DFT results

| crystal | symmetry | functional | result |
|---|---|---|---|
| TaSi4C5 | Imm2, no. 44 | PET-MAD-S 1.6 (machine-learned potential) | cell volume (Z = 2) 221.3 Å³ |
| Mn3CuN | P-4m2 | HSE12s | cell volume (5 atoms) 70.08 Å³ |
| MnS2 (manganese disulfide) | Pa-3, no. 205 | PET-OMat-S (machine-learned potential) | cell volume (12 atoms) 163.7 Å³ |
| Ca4SeO3 | Pm-3m, no. 221 | MACE-MPA-0 (machine-learned potential) | cell volume 143.3 Å³; number of atoms in the cell 8 |
| Ta4Zr2C3 | P3m1, no. 156 | r2SCAN+SOC | cell volume 132.8 Å³; number of atoms in the cell 9 |
| Ba4Sr5Mn8TiO27 | R3m | r2SCAN | cell volume (hexagonal axes, Z = 3) 1744 Å³ |
| MoWSi4 | Cmmm, no. 65 | PET-MAD-S 1.6 (machine-learned potential) | cell volume (12 atoms) 159.5 Å³; volume per atom 13.29 Å³ |
| Ac4Pd2ThTe8 | I-4, no. 82 | r2SCAN+rVV10 | cell volume 995.7 Å³; number of formula units Z 2 |
| RbInSe | Cmcm | PBEsol | cell volume 394.8 Å³; number of formula units Z 4; volume per atom 32.90 Å³ |
| Mg6S5Se | P3m1, no. 156 | PBEsol | cell volume (Z = 1) 277.0 Å³ |
| MnNiAl2 | P4/mmm, no. 123 | PBEsol | cell volume 48.71 Å³; number of atoms in the cell 4 |
| cubic strontium chloride | - | PET-OMat-S (machine-learned potential) | cell volume 349.7 Å³; number of atoms in the cell 12 |
| Nd2N | R-3m | optB86b-vdW | cell volume (hexagonal axes, 9 atoms) 214.0 Å³ |
| AlAsO4 (aluminum arsenate) | I4_1md, no. 109 | PET-OMat-S+D3(BJ) (machine-learned potential) | cell volume (Z = 4) 220.2 Å³ |
| TaV3Ir2Co4 | Cmmm, no. 65 | PBEsol | cell volume (40 atoms) 493.1 Å³; volume per atom 12.33 Å³ |
| Sc2IrZn | Fm-3m, no. 225 | WC | cell volume (16 atoms) 271.6 Å³ |
| SnSi2Ge3 | Cmc2_1, no. 36 | PBEsol | cell volume 562.0 Å³; number of formula units Z 4 |
| Y6MnBi2 | P-62m | r2SCAN | cell volume 263.2 Å³; number of atoms in the cell 9 |
| ZnFeSi2O6 | C2/c, no. 15 | r2SCAN+U | cell volume (40 atoms) 453.2 Å³; volume per atom 11.33 Å³ |
| Sr2NaLaIr | P4/mmm, no. 123 | AM05 | cell volume 196.6 Å³; number of formula units Z 1 |
| CeIn3 | Pm-3m, no. 221 | r2SCAN | cell volume (4 atoms) 103.9 Å³ |
| LaNbO4 | Cmc21 | SevenNet-l3i5 (machine-learned potential) | cell volume (24 atoms) 340.3 Å³; volume per atom 14.18 Å³ |
| In3As2Sb | I-4m2, no. 119 | r2SCAN | cell volume 368.2 Å³; number of atoms in the cell 12; volume per atom 30.69 Å³ |
| Li48TcO22N | Pm, no. 6 | r2SCAN | cell volume (Z = 1) 576.0 Å³; volume per atom 8.000 Å³ |
| simple hexagonal germanium | - | r2SCAN | cell volume 18.60 Å³; number of atoms in the cell 1 |
| Hf2ReCo3 | P6_3/mmc, no. 194 | PET-OMat-S (machine-learned potential) | cell volume 172.7 Å³; number of atoms in the cell 12 |
| LiAgF4 | P21/c | r2SCAN | cell volume 148.4 Å³; number of atoms in the cell 12 |
| Al2NP | P-4m2, no. 115 | revPBE | cell volume (4 atoms) 61.37 Å³ |
| LiAsSe2 | C2/m, no. 12 | r2SCAN | cell volume (16 atoms) 358.2 Å³ |
| Bi3OS3 | P6_3/m, no. 176 | r2SCAN+rVV10 | cell volume (14 atoms) 358.0 Å³ |
| CsKAc2Cl8 | Imma | PBEsol | cell volume (48 atoms) 1525 Å³ |
| orthorhombic calcium metagermanate perovskite | - | MS2 | cell volume (20 atoms) 206.4 Å³ |